Simulation summary

## K2LaBiS4 (P2/m)
r2SCAN+rVV10 results
V_zz(La): 5.56 ×10²¹ V/m²
quadrupole asymmetry parameter for lanthanum: 0.12
La quadrupolar coupling magnitude: 27.7 MHz
highest La NQR frequency: 5.92 MHz
V_zz(Bi): 3.18 ×10²¹ V/m²
quadrupole asymmetry parameter for bismuth: 0.63

## monoclinic Mg2Zn2Al3 (C2/m)
DFT (r2SCAN) results
V_zz(Mg): -0.81 ×10²¹ V/m²
quadrupole asymmetry parameter for magnesium: 0.30
Mg quadrupolar coupling magnitude: 3.89 MHz
highest Mg NQR frequency: 1.15 MHz
V_zz(Zn): -1.06 ×10²¹ V/m²
quadrupole asymmetry parameter for zinc: 0.23

## SrRu2B2 (I4/mmm)
DFT (r2SCAN) results
V_zz(Sr): -12.6 ×10²¹ V/m²
quadrupole asymmetry parameter for strontium: 0.00
Sr quadrupolar coupling magnitude: 93.2 MHz
highest Sr NQR frequency: 15.5 MHz
V_zz(Ru): 16.8 ×10²¹ V/m²
quadrupole asymmetry parameter for ruthenium: 0.00

## Pd3CuSb (P21/m)
DFT (r2SCAN) results
V_zz(Cu): 2.10 ×10²¹ V/m²
quadrupole asymmetry parameter for copper: 0.32
Cu quadrupolar coupling magnitude: 11.2 MHz
highest Cu NQR frequency: 5.69 MHz
V_zz(Sb): 11.2 ×10²¹ V/m²
quadrupole asymmetry parameter for antimony: 0.13